Calculated properties

As1 Mg1 P1 Si1 (#26) was studied in r2SCAN+rVV10, where its cell volume V (Z = 2) equals 176.6 Å³ and its volume per atom equals 22.07 Å³.
BaBiSe2F (P4/nmm) was studied in PBEsol, where its cell volume V equals 265.4 Å³, its number of atoms in the cell equals 10 and its volume per atom equals 26.54 Å³.
Within PBEsol, Ga3Al2AsSb4 (Cm) is found to have a cell volume V of 551.4 Å³ and a number of formula units Z of 2.
Within TM, half-Heusler ScPtSb is found to have a cell volume V of 252.1 Å³, a number of atoms in the cell of 12 and a volume per atom of 21.01 Å³.
Within r2SCAN, RuCo3NiAg3 (P1) (remark: doubtful) is found to have a cell volume V of 220.5 Å³ and a number of formula units Z of 2.
Ge1 Mo1 (#129) was studied in PBEsol, where its cell volume V equals 59.71 Å³, its number of formula units Z equals 2 and its volume per atom equals 14.93 Å³.
Within RPBE, Br3 Cs1 Tl1 (#221) is found to have a cell volume V of 219.8 Å³ and a number of atoms in the cell of 5.
Br1 Cs2 I1 O8 (#119) was studied in r2SCAN+D3(BJ)-ATM, where its cell volume V equals 499.8 Å³ and its number of formula units Z equals 2.
Within CHGNet 0.3.0 (machine-learned potential), BaCoO3 (Cmcm) is found to have a cell volume V of 312.0 Å³ and a number of atoms in the cell of 20.
C2 La3 Si2 (#139) was studied in vdW-DF3-opt1, where its cell volume V (14 atoms) equals 294.1 Å³.
Within r2SCAN, olivine Mg$_2$SiO$_4$ is found to have a cell volume V (28 atoms) of 287.6 Å³ and a volume per atom of 10.27 Å³.
Ba1 Cu4 La1 (#191) was studied in HSE12s, where its cell volume V (6 atoms) equals 143.2 Å³ and its volume per atom equals 23.86 Å³.
MnTi2(PO4)3 (R-3c) was studied in r2SCAN+U, where its cell volume V (hexagonal axes, 108 atoms) equals 1348 Å³.
Within r2SCAN, tetragonal LaVO4 (I41/amd) is found to have a cell volume V (24 atoms) of 364.6 Å³.
Ga3 Si2 Ti1 (#36) was studied in r2SCAN, where its cell volume V equals 1177 Å³ and its number of atoms in the cell equals 72.
Within PBE+D3(BJ), Mo1 Nb1 S4 Se4 W2 (#187) is found to have a cell volume V of 225.7 Å³ and a number of atoms in the cell of 12.
Ge1 Mg1 O3 (#9) was studied in r2SCAN, where its cell volume V (Z = 4) equals 278.6 Å³ and its volume per atom equals 13.93 Å³.
Al1 Cs1 O1 S1 (#74) was studied in MACE-MPA-0 (machine-learned potential), where its cell volume V (16 atoms) equals 389.9 Å³.
K3Sc(PO4)2 (P-3) was studied in r2SCAN+rVV10, where its cell volume V (42 atoms) equals 575.4 Å³.
Ge1 O8 Sn3 (#47) was studied in rigid-ion Morse (force field), where its cell volume V equals 135.8 Å³, its number of formula units Z equals 1 and its volume per atom equals 11.32 Å³.
Eu1 O4 V1 (#141) was studied in BLYP, where its cell volume V equals 356.4 Å³ and its number of formula units Z equals 4.
As1 Ge1 Mo1 (#153) was studied in r2SCAN, where its cell volume V equals 140.8 Å³, its number of atoms in the cell equals 9 and its volume per atom equals 15.64 Å³.
lacunar spinel Mo$_4$AlS$_8$ (#216) was studied in r2SCAN, where its cell volume V equals 934.8 Å³, its number of formula units Z equals 4 and its volume per atom equals 17.98 Å³.
Within r2SCAN, Cr4 Nb1 Ti1 (#216) is found to have a cell volume V (24 atoms) of 323.7 Å³.